Compound; Symmetry; Method; Electronic heat capacity coefficient γel [mJ/(mol K²)]
LaRu₃B₂; No. 191; PBEsol with the coupling to phonons; 13.97
LiMgRhSn; No. 216; PBEsol with the coupling to phonons; 5.17
CaRhSn₂; No. 63; PBEsol with the coupling to phonons; 4.51
MoTcRh2; I-4m2; PBEsol with the coupling to phonons; 17.64
Ag₄AlO₂; No. 166; PBEsol with the coupling to phonons; 2.50
ThGe; Fm-3m; PBEsol with the coupling to phonons; 1.42
ThCoP; No. 109; PBEsol with the coupling to phonons; 6.19
PbThTe; No. 129; PBEsol with the coupling to phonons; 2.27
rock-salt LuSe; Fm-3m; PBEsol with the coupling to phonons; 4.37
BaPdPtZn₂; No. 107; PBEsol with the coupling to phonons; 5.52
Nb₃ReRu₂; No. 164; PBEsol with the coupling to phonons; 68.97
AcReN₃; No. 221; PBEsol with the coupling to phonons; 3.99
CaZn; No. 63; PBEsol with the coupling to phonons; 5.63
CaLaRh₂P₂; No. 44; PBEsol with the coupling to phonons; 16.02
BaRu₂Sb₂; No. 139; PBEsol with the coupling to phonons; 4.31
TiSeS; No. 164; PBEsol with the coupling to phonons; 2.43
Sr₂LaNi; No. 63; PBEsol with the coupling to phonons; 11.36
Y₃MgN; No. 221; PBEsol with the coupling to phonons; 13.55
Nb₂CS MAX phase; -; PBEsol with the coupling to phonons; 6.08
LuSn₂; No. 63; PBEsol with the coupling to phonons; 4.35
NaPdH₃; No. 221; PBEsol with the coupling to phonons; 1.83
Ba₂Cu₂Se; No. 166; PBEsol with the coupling to phonons; 6.35
LiSc₂Al; No. 225; PBEsol with the coupling to phonons; 10.25
Th₂C₂N; No. 12; PBEsol with the coupling to phonons; 5.84
B2 PdAl; No. 221; PBEsol with the coupling to phonons; 2.12
PdBiPo; P213; PBEsol with the coupling to phonons; 4.44
NaCaPdH₆; No. 216; PBEsol with the coupling to phonons; 4.72
ReRu; No. 51; PBEsol with the coupling to phonons; 5.46
NaAu2; Fd-3m; PBEsol with the coupling to phonons; 2.16
Ni2In3; P-3m1; PBEsol with the coupling to phonons; 4.55
LuPd₂CdSb₂; No. 115; PBEsol with the coupling to phonons; 5.88
Au₂InPb₃; No. 115; PBEsol with the coupling to phonons; 10.62